Zn₃MgO₄ [Cm] by r²SCAN => maximum phonon wavenumber 632 1/cm, highest LO phonon frequency at Γ 632 1/cm, DOS-weighted average phonon frequency ωav 340 1/cm, Debye temp. (from avg. phonon frequency) 652 K, maximum phonon gap 0 1/cm, ZPE 63.2 meV atom⁻¹
Ag₂SiO₃ [P2₁2₁2₁] by r²SCAN => maximum phonon wavenumber 1032 1/cm, highest LO phonon frequency at Γ 1032 1/cm, DOS-weighted average phonon frequency ωav 366 1/cm, Debye temp. (from avg. phonon frequency) 702 K, maximum phonon gap 105 1/cm, ZPE 68.1 meV atom⁻¹
Zr₂N₂Se [P6₃/mmc] by r²SCAN => maximum phonon wavenumber 677 1/cm, highest LO phonon frequency at Γ 658 1/cm, DOS-weighted average phonon frequency ωav 322 1/cm, Debye temp. (from avg. phonon frequency) 618 K, maximum phonon gap 43 1/cm, ZPE 60.0 meV atom⁻¹
SnGeTe₃ [P-31m] by r2SCAN+rVV10 => maximum phonon wavenumber 276 1/cm, DOS-weighted average phonon frequency ωav 110 1/cm, Debye temp. (from avg. phonon frequency) 210 K, maximum phonon gap 46 1/cm, ZPE 20.4 meV atom⁻¹, specific heat at constant volume at 298 K 0.211 J/(g K)